DFT results

Calculations on hexagonal CaNi$_2$Al$_9$ (P6/mmm) with r²SCAN yield a 11 component of the elastic stiffness tensor in Voigt notation of 165 GPa, a 12 component of the elastic stiffness tensor in Voigt notation of 72.3 GPa, a 13 component of the elastic stiffness tensor in Voigt notation of 41.5 GPa, a 33 component of the elastic stiffness tensor in Voigt notation of 165 GPa and a 44 component of the elastic stiffness tensor in Voigt notation of 55.7 GPa. With r²SCAN, we obtain for monoclinic indium metaphosphate (Cc) a 44 component of the elastic stiffness tensor in Voigt notation of 37.0 GPa, a 55 component of the elastic stiffness tensor in Voigt notation of 31.9 GPa, a 66 component of the elastic stiffness tensor in Voigt notation of 47.5 GPa, a 15 component of the elastic stiffness tensor in Voigt notation of -14.5 GPa, a 25 component of the elastic stiffness tensor in Voigt notation of -4.9 GPa and a 35 component of the elastic stiffness tensor in Voigt notation of -5.3 GPa. Calculations on TiNbAlC (P63mc) with r²SCAN yield a 11 component of the elastic stiffness tensor in Voigt notation of 340 GPa, a 12 component of the elastic stiffness tensor in Voigt notation of 87.6 GPa, a 13 component of the elastic stiffness tensor in Voigt notation of 92.1 GPa, a 33 component of the elastic stiffness tensor in Voigt notation of 295 GPa and a 44 component of the elastic stiffness tensor in Voigt notation of 133 GPa. With r²SCAN, we obtain for tetragonal ScNbGe (I4/mmm) a 11 component of the elastic stiffness tensor in Voigt notation of 148 GPa, a 12 component of the elastic stiffness tensor in Voigt notation of 142 GPa, a 13 component of the elastic stiffness tensor in Voigt notation of 63.0 GPa, a 33 component of the elastic stiffness tensor in Voigt notation of 235 GPa, a 44 component of the elastic stiffness tensor in Voigt notation of 68.3 GPa and a 66 component of the elastic stiffness tensor in Voigt notation of 101 GPa. With r2SCAN+U, we obtain for trigonal AgCoInF$_6$ (P$\bar{3}$1c) a 11 component of the elastic stiffness tensor in Voigt notation of 106 GPa, a 12 component of the elastic stiffness tensor in Voigt notation of 68.5 GPa, a 13 component of the elastic stiffness tensor in Voigt notation of 40.0 GPa, a 33 component of the elastic stiffness tensor in Voigt notation of 40.8 GPa, a 44 component of the elastic stiffness tensor in Voigt notation of 13.9 GPa and a 15 component of the elastic stiffness tensor in Voigt notation of 5.0 GPa. Calculations on trigonal ordered Hf$_{0.5}$Ti$_{1.5}$CS (P3m1) with r²SCAN yield a 11 component of the elastic stiffness tensor in Voigt notation of 348 GPa, a 12 component of the elastic stiffness tensor in Voigt notation of 88.6 GPa, a 13 component of the elastic stiffness tensor in Voigt notation of 103 GPa, a 33 component of the elastic stiffness tensor in Voigt notation of 371 GPa, a 44 component of the elastic stiffness tensor in Voigt notation of 158 GPa and a 14 component of the elastic stiffness tensor in Voigt notation of -5.0 GPa. Calculations on monoclinic Ge$_2$ON$_2$ (Cc) with r²SCAN yield a 11 component of the elastic stiffness tensor in Voigt notation of 175 GPa, a 12 component of the elastic stiffness tensor in Voigt notation of 61.6 GPa, a 13 component of the elastic stiffness tensor in Voigt notation of 58.6 GPa, a 22 component of the elastic stiffness tensor in Voigt notation of 171 GPa, a 23 component of the elastic stiffness tensor in Voigt notation of 71.0 GPa and a 33 component of the elastic stiffness tensor in Voigt notation of 288 GPa. Calculations on Sc4PdPt2Ag (R-3m) with r²SCAN yield a 11 component of the elastic stiffness tensor in Voigt notation of 187 GPa, a 12 component of the elastic stiffness tensor in Voigt notation of 101 GPa, a 13 component of the elastic stiffness tensor in Voigt notation of 95.4 GPa, a 33 component of the elastic stiffness tensor in Voigt notation of 191 GPa, a 44 component of the elastic stiffness tensor in Voigt notation of 35.4 GPa and a 14 component of the elastic stiffness tensor in Voigt notation of -7.2 GPa. With r²SCAN, we obtain for orthorhombic titanium monosilicide (Cmcm) a 44 component of the elastic stiffness tensor in Voigt notation of 78.2 GPa, a 55 component of the elastic stiffness tensor in Voigt notation of 163 GPa and a 66 component of the elastic stiffness tensor in Voigt notation of 75.3 GPa. With r2SCAN+rVV10, we obtain for monoclinic La$_6$GeAs$_2$Se$_3$ (C2/m) a 46 component of the elastic stiffness tensor in Voigt notation of -9.8 GPa. Calculations on ZnPd3O6 (Cmmm) with r²SCAN yield a 11 component of the elastic stiffness tensor in Voigt notation of 333 GPa, a 12 component of the elastic stiffness tensor in Voigt notation of 146 GPa, a 13 component of the elastic stiffness tensor in Voigt notation of 123 GPa, a 22 component of the elastic stiffness tensor in Voigt notation of 358 GPa, a 23 component of the elastic stiffness tensor in Voigt notation of 144 GPa and a 33 component of the elastic stiffness tensor in Voigt notation of 312 GPa. With r²SCAN, we obtain for monoclinic La$_2$IrGe (P2$_1$/m) a 44 component of the elastic stiffness tensor in Voigt notation of 6.6 GPa, a 55 component of the elastic stiffness tensor in Voigt notation of 19.0 GPa, a 66 component of the elastic stiffness tensor in Voigt notation of 25.9 GPa, a 15 component of the elastic stiffness tensor in Voigt notation of 8.3 GPa, a 25 component of the elastic stiffness tensor in Voigt notation of 3.6 GPa and a 35 component of the elastic stiffness tensor in Voigt notation of 7.4 GPa. Calculations on hexagonal LaPd$_6$Ga$_4$ (P$\bar{6}$m2) with r²SCAN yield a 11 component of the elastic stiffness tensor in Voigt notation of 192 GPa, a 12 component of the elastic stiffness tensor in Voigt notation of 114 GPa, a 13 component of the elastic stiffness tensor in Voigt notation of 115 GPa, a 33 component of the elastic stiffness tensor in Voigt notation of 181 GPa and a 44 component of the elastic stiffness tensor in Voigt notation of 50.0 GPa. Calculations on orthorhombic NbW$_3$Mo$_4$ (Pmmm) with r²SCAN yield a 44 component of the elastic stiffness tensor in Voigt notation of 165 GPa, a 55 component of the elastic stiffness tensor in Voigt notation of 109 GPa and a 66 component of the elastic stiffness tensor in Voigt notation of 112 GPa. Calculations on Pt2CuAu (C2/m) with r²SCAN yield a 46 component of the elastic stiffness tensor in Voigt notation of 5.2 GPa. Calculations on triclinic Mg$_2$Cr$_3$O$_8$ (P$\bar{1}$) with r2SCAN+U yield a 44 component of the elastic stiffness tensor in Voigt notation of 70.6 GPa, a 55 component of the elastic stiffness tensor in Voigt notation of 91.8 GPa, a 66 component of the elastic stiffness tensor in Voigt notation of 58.7 GPa, a 14 component of the elastic stiffness tensor in Voigt notation of -13.1 GPa, a 15 component of the elastic stiffness tensor in Voigt notation of 10.5 GPa and a 16 component of the elastic stiffness tensor in Voigt notation of 1.2 GPa. With r²SCAN, we obtain for tetragonal AgAu$_5$Zn$_4$ (P4/mmm) a 11 component of the elastic stiffness tensor in Voigt notation of 143 GPa, a 12 component of the elastic stiffness tensor in Voigt notation of 126 GPa, a 13 component of the elastic stiffness tensor in Voigt notation of 131 GPa, a 33 component of the elastic stiffness tensor in Voigt notation of 136 GPa, a 44 component of the elastic stiffness tensor in Voigt notation of 52.3 GPa and a 66 component of the elastic stiffness tensor in Voigt notation of 44.7 GPa. With r²SCAN, we obtain for cubic Nb$_6$Zn$_6$N (Fd$\bar{3}$m) a 11 component of the elastic stiffness tensor in Voigt notation of 318 GPa, a 12 component of the elastic stiffness tensor in Voigt notation of 101 GPa and a 44 component of the elastic stiffness tensor in Voigt notation of 110 GPa. With r²SCAN, we obtain for rhombohedral Cs$_2$KAl$_3$F$_{12}$ (R$\bar{3}$m) (remark: elastically unstable) a 11 component of the elastic stiffness tensor in Voigt notation of 114 GPa, a 12 component of the elastic stiffness tensor in Voigt notation of 37.2 GPa, a 13 component of the elastic stiffness tensor in Voigt notation of 21.7 GPa, a 33 component of the elastic stiffness tensor in Voigt notation of 57.5 GPa, a 44 component of the elastic stiffness tensor in Voigt notation of -9.2 GPa and a 14 component of the elastic stiffness tensor in Voigt notation of -5.9 GPa. With r2SCAN+rVV10, we obtain for Cs2GeCl6 (Fm-3m) a 11 component of the elastic stiffness tensor in Voigt notation of 23.3 GPa, a 12 component of the elastic stiffness tensor in Voigt notation of 11.8 GPa and a 44 component of the elastic stiffness tensor in Voigt notation of 10.6 GPa. With r²SCAN, we obtain for rhombohedral K$_2$BaMo$_2$O$_8$ (R$\bar{3}$m) a 11 component of the elastic stiffness tensor in Voigt notation of 56.2 GPa, a 12 component of the elastic stiffness tensor in Voigt notation of 27.2 GPa, a 13 component of the elastic stiffness tensor in Voigt notation of 27.9 GPa, a 33 component of the elastic stiffness tensor in Voigt notation of 87.9 GPa, a 44 component of the elastic stiffness tensor in Voigt notation of 15.5 GPa and a 14 component of the elastic stiffness tensor in Voigt notation of -0.9 GPa. With r²SCAN, we obtain for tetragonal SrRhPdGe$_2$ (I$\bar{4}$m2) (remark: elastically unstable) a 11 component of the elastic stiffness tensor in Voigt notation of 144 GPa, a 12 component of the elastic stiffness tensor in Voigt notation of 42.1 GPa, a 13 component of the elastic stiffness tensor in Voigt notation of 65.9 GPa, a 33 component of the elastic stiffness tensor in Voigt notation of 109 GPa, a 44 component of the elastic stiffness tensor in Voigt notation of 54.1 GPa and a 66 component of the elastic stiffness tensor in Voigt notation of -0.7 GPa. Calculations on cubic Co$_3$GaC (Pm$\bar{3}$m) with r²SCAN yield a 11 component of the elastic stiffness tensor in Voigt notation of 421 GPa, a 12 component of the elastic stiffness tensor in Voigt notation of 120 GPa and a 44 component of the elastic stiffness tensor in Voigt notation of 88.5 GPa. Calculations on trigonal Fe$_2$ScF$_9$ (P$\bar{3}$m1) with r2SCAN+U yield a 11 component of the elastic stiffness tensor in Voigt notation of 172 GPa, a 12 component of the elastic stiffness tensor in Voigt notation of 60.6 GPa, a 13 component of the elastic stiffness tensor in Voigt notation of 92.8 GPa, a 33 component of the elastic stiffness tensor in Voigt notation of 141 GPa, a 44 component of the elastic stiffness tensor in Voigt notation of 88.2 GPa and a 14 component of the elastic stiffness tensor in Voigt notation of -45.4 GPa. Calculations on orthorhombic BaZn$_2$(BO$_3$)$_2$ (P2$_1$2$_1$2$_1$) with r²SCAN yield a 11 component of the elastic stiffness tensor in Voigt notation of 161 GPa, a 12 component of the elastic stiffness tensor in Voigt notation of 53.5 GPa, a 13 component of the elastic stiffness tensor in Voigt notation of 58.1 GPa, a 22 component of the elastic stiffness tensor in Voigt notation of 77.9 GPa, a 23 component of the elastic stiffness tensor in Voigt notation of 74.6 GPa and a 33 component of the elastic stiffness tensor in Voigt notation of 119 GPa. With r²SCAN, we obtain for β-lithium orthotantalate a 46 component of the elastic stiffness tensor in Voigt notation of -1.6 GPa. With r²SCAN, we obtain for BaAg6As2 (P4/mmm) a 11 component of the elastic stiffness tensor in Voigt notation of 106 GPa, a 12 component of the elastic stiffness tensor in Voigt notation of 18.8 GPa, a 13 component of the elastic stiffness tensor in Voigt notation of 57.0 GPa, a 33 component of the elastic stiffness tensor in Voigt notation of 80.4 GPa, a 44 component of the elastic stiffness tensor in Voigt notation of 25.9 GPa and a 66 component of the elastic stiffness tensor in Voigt notation of 12.9 GPa. Calculations on rock-salt rubidium chloride (Fm$\bar{3}$m) with r2SCAN+rVV10 yield a 11 component of the elastic stiffness tensor in Voigt notation of 46.5 GPa, a 12 component of the elastic stiffness tensor in Voigt notation of 4.6 GPa and a 44 component of the elastic stiffness tensor in Voigt notation of 4.4 GPa. In the lab, it shows a C11 of 36.4 GPa (rocksalt), a C12 of 6.1 GPa (rock salt, single crystal) and a C44 of 4.7 GPa (cubic, 298 K). With r²SCAN, we obtain for orthorhombic ErCoGe (Pnma) a 44 component of the elastic stiffness tensor in Voigt notation of 88.8 GPa, a 55 component of the elastic stiffness tensor in Voigt notation of 74.7 GPa and a 66 component of the elastic stiffness tensor in Voigt notation of 74.6 GPa. With r²SCAN, we obtain for Ag6S2F3 (P-1) a 45 component of the elastic stiffness tensor in Voigt notation of 0.8 GPa, a 46 component of the elastic stiffness tensor in Voigt notation of -1.7 GPa and a 56 component of the elastic stiffness tensor in Voigt notation of 0.9 GPa. Calculations on triclinic C$_{14}$H$_6$Ag$_2$N$_2$NiO$_{10}$ (P$\bar{1}$) with r2SCAN+rVV10 yield a 45 component of the elastic stiffness tensor in Voigt notation of -2.8 GPa, a 46 component of the elastic stiffness tensor in Voigt notation of 8.6 GPa and a 56 component of the elastic stiffness tensor in Voigt notation of -0.1 GPa. With r²SCAN, we obtain for tetragonal KSb$_4$F$_{13}$ (I$\bar{4}$) a 16 component of the elastic stiffness tensor in Voigt notation of 3.7 GPa.